Computed values

Task: estimate the rVV10 result for a 2D slab of PtSn2Nb2S10 (Cm) (2 layers).
Answer: cleavage energy 0.40 J/m^2

Task: estimate the PET-OMAD-S (machine-learned potential) result for Ca2Al2Ga2SnGe (Cmmm) (1 + 1 superlattice).
Answer: θ_D from elastic constants 313.8 K

Task: estimate the r2SCAN+rVV10 result for Tl2US3 (P21/m).
Answer: E_form -1.14 eV/atom

Q: What does optB88-vdW give for CuAg2In (I4/mmm)?
A: The lowest q = 0 optical phonon frequency ν_opt (minus sign if imaginary) is 70.61 cm^-1.

Q: What does r²SCAN give for U3VSb5 (P63/mcm)?
A: The E_form is -0.60 eV/atom.

Task: estimate the GGA-PBEsol result for K2AuI3Br2 (P-1).
Answer: E_form -1.01 eV/atom

Task: estimate the r2SCAN+DMFT at 600 K with a fixed double counting, paramagnetic result for Mn2C (Pnnm).
Answer: charge gap of the paramagnetic DMFT solution 0.0 eV, maximum instantaneous local moment along a single axis (DMFT) 2.54 μB and largest long-lived local moment along one axis in paramagnetic DMFT 1.70 μB

Q: What does r2SCAN+rVV10 give for Cd4S3O (P-43m) (remark: doubtful: it includes the strain energy of another functional's geometry)?
A: The E_form is -0.86 eV/atom.

Q: What does r2SCAN+U give for RbBa2NpO5 (Immm)?
A: The distance to the convex hull is 14 meV atom⁻¹ and the density is 6.30 g/cc.

Task: estimate the r2SCAN+U result for HgCrNpO6 (C2/c).
Answer: Cr–O nearest-neighbor distance 1.84 Å, Np–O nearest-neighbor distance 1.98 Å and Hg–O nearest-neighbor distance 2.06 Å

Q: What does HSE06 + SOC give for LiGe (I41/a)?
A: The Seebeck coefficient at zero doping and T = 300 K is -6 μV/K, the Seebeck coefficient at zero doping and T = 600 K is -6 μV/K and the Seebeck coefficient at zero doping and T = 900 K is -1 μV/K.

Task: estimate the r²SCAN result for SrEu2Al2Ge4 (C2/m).
Answer: ρ × λ (worst axis) 258 ×10⁻¹⁶ Ω m² and spin polarisation of the current 39 %

Q: What does r²SCAN give for Cr2B3 (Cmcm)?
A: The unscreened plasma frequency is 2.29 eV, the r.m.s. Fermi speed is 1.91 ×10⁵ m/s, the interconnect figure of merit ρλ is 19.3 ×10⁻¹⁶ Ω m², the minimum plasma frequency is 1.85 eV, the maximum plasma energy ħω_p is 2.89 eV and the figure of merit ρλ along the optimal transport axis is 13.0 ×10⁻¹⁶ Ω m².

Task: estimate the r2SCANh result for BiCu15MgZn8Ge7S32 (P1) (no spin).
Answer: density 4.42 g/cc

Q: What does r2SCAN+rVV10 give for Ag2ZrTe3 (C2/m)?
A: The electron effective mass along b is 0.48 m₀, the electron effective mass along a direction 13° from [101] is 1.4 m₀ and the electron effective mass in a direction tilted 30 degrees from the c axis is 9.0 m₀.

Q: What does r²SCAN give for ZrTiAs (I4/mmm)?
A: The thermal pressure slope ∂P_th/∂T along a at 300 K is 3.6 MPa/K, the thermal pressure coefficient along the b axis at 300 K is 3.6 MPa/K and the c-axis thermal pressure coefficient at 300 K is 2.8 MPa/K.